Crystal; Symmetry; Theory; Remark; M_tot per f.u. [Bohr magnetons]
tetragonal FeTiNbO6; P4_2nm; r2SCAN+U; -; 0.00
Li2PdI4; I4/m; r2SCAN+rVV10; -; 0.00
tetragonal Ba2La3As3S2; I4/mmm; r2SCAN+rVV10; -; 0.00
hexagonal GdFeNi4; P-6m2; DFT (r2SCAN); -; 2.7
orthorhombic TiRuO4; Cmmm; DFT-PBEsol; other calculations of this phase find no net moment; 1.13
hexagonal Ir2Cu; P-6m2; DFT (r2SCAN); -; 0.00
tetragonal Ca2SnGe2; P4/mbm; r2SCAN+rVV10; -; 0.00
chalcopyrite silver gallium telluride; -; DFT (r2SCAN); -; 0.00
orthorhombic BaMn3O4; Cccm; DFT (r2SCAN); -; 0.00
orthorhombic Sr2Cu5Al5; Cmmm; DFT (r2SCAN); -; 0.00
ZrIr2; Fd-3m; DFT (r2SCAN); -; 0.00
rhombohedral NaVF3; R3c; DFT (r2SCAN); -; 0.00
orthorhombic Na2AgSb; Cmcm; DFT (r2SCAN); -; 0.00
tetragonal MgAl2SnAs4; I-4; DFT (r2SCAN); -; 0.00
orthorhombic MnCoSi; -; DFT (r2SCAN); -; 3.91
triclinic Mo3TcO12; P1; r2SCAN+U; -; 0.00
Co16Pt13; I-43m; DFT (r2SCAN); -; 37.31
Rb2O; P42/mnm; r2SCAN+rVV10; -; 0.00
half-Heusler GdNiBi; -; DFT (r2SCAN); -; 0.00
MnFe6Pt; P4/mmm; DFT-PBE; another spin order may be lower; 18.11
orthorhombic GdTe2O5Cl; Cmcm; r2SCAN+rVV10; -; 7.00
monoclinic CuZnP2O7; C2; r2SCAN+U; -; 0.00
trigonal In2Se (indium(I) selenide); P-3m1; r2SCAN+rVV10; -; 0.00
L12 Fe3Ga; Pm-3m; r2SCAN-L; -; 7.04